formula  symmetry  theory  enthalpy of formation [eV/atom]
C22H38N2O6S2  #2  r2SCAN+rVV10  -0.31
Ho2SBr2  #166  rev-vdW-DF2  -1.92